Ca2PtSi2 (C2/m)
functional: DFT-r2SCAN
ε″ (interband, 3 eV): 9.0
ε″ (interband, 5 eV): 6.4

FeCoB8(110) surface (No. 115)
functional: DFT-r2SCAN
electron work function: 4.94 eV

Ba5Ta4O15 (P-3m1), O migration by the vacancy mechanism, charge: -2, path: the easiest
functional: r2SCAN on a learned potential's paths
migration barrier: 1.43 eV

vysotskite (PdS) (No. 84), T = 300 K
functional: DFT-r2SCAN
κ_L: 22 W/m-K
lattice contribution to thermal conductivity in the isotopically pure limit: 24 W/m-K
κ_L at 100 nm grain size: 9.1 W/m-K
thermal diffusivity of the lattice: 10 mm²/s
isochoric heat capacity Cv: 2.11 MJ/(m³ K)
heat-capacity-weighted anharmonic linewidth-to-frequency ratio in percent: 0.34

VIr3 (Pm-3m)
functional: DFT-r2SCAN
remark: without LO-TO splitting
top zone-centre optical mode: 183 cm^-1

Ca4Pd2Ag (No. 8)
functional: DFT-r2SCAN
first-neighbor distance r(Pd–Ag): 2.82 angstrom
Pd–Pd nearest-neighbor distance: 2.83 angstrom
first-neighbor distance r(Ca–Pd): 2.91 angstrom
first-neighbor distance r(Ca–Ag): 3.08 angstrom

monoclinic LaTaO4, Sc_{Ta} center, substituted fraction x = 1/4
functional: SCAN0
remark: doubtful
theoretical width of the largest electronic gap close to E_F: 3.047 eV

CaNi2In2 (No. 12)
functional: DFT-r2SCAN
magnitude of C_Q(Ni): 5.48 MHz
max. NQR freq. (Ni): 2.77 MHz
V_zz at the In nucleus: -13.8 ×10²¹ V/m²
η of the EFG at In: 0.06
magnitude of C_Q(In): 258 MHz
max. NQR freq. (In): 42.9 MHz